DFT results

Within r²SCAN+D4, orthorhombic Sb2Se3 is found to have a M_tot of 0.00 μB per formula unit. Within PBE, V2O5P (No. 70) is found to have a M_tot of 0.00 μB per formula unit. CrP4 (No. 71) was studied in SCAN+rVV10 (remark: another spin order may be lower), where its M_tot equals 2.12 μB per formula unit. Co3Au3Sn2 (R-3m) was studied in PBE (remark: doubtful: it relaxed to a cell whose proportions differ from the given one's by over 8%; another spin order may be lower), where its M_tot equals 3.65 μB per formula unit. U3MnK2O11 (No. 167) was studied in r²SCAN+U, where its M_tot equals 5.00 μB per formula unit. Within r2SCAN, CoZn3O4 (No. 31) is found to have a M_tot of 0.00 μB per formula unit. TiBaK2Se4 (No. 70) was studied in PBE, where its M_tot equals 0.00 μB per formula unit. Cu2Ge2HI3 (No. 156) was studied in HSE06+D3, where its M_tot equals 0.00 μB per formula unit. Within r2SCAN, WKB3O8 (No. 1) is found to have a M_tot of 0.00 μB per formula unit. Within PBE, VLi3S4 (No. 215) is found to have a M_tot of 0.00 μB per formula unit. TiSi2O6 (No. 5) was studied in HSE06, where its M_tot equals 0.00 μB per formula unit. Within r2SCAN, Cr2CoIr5 (Amm2) is found to have a M_tot of 0.8 μB per formula unit. Within r2SCAN, CaSi2Sb (No. 129) is found to have a M_tot of 0.00 μB per formula unit. Within v2-sregTM, Fe4PtPd3 (C2/m) (remark: another spin order may be lower) is found to have a M_tot of 13.19 μB per formula unit. Within r²SCAN+U, CrNiF6 (No. 201) (remark: the magnetic order is undecided) is found to have a M_tot of 0.00 μB per formula unit. Pd4Mn8B (No. 227) was studied in PBE (remark: another spin order may be lower), where its M_tot equals 31.58 μB per formula unit.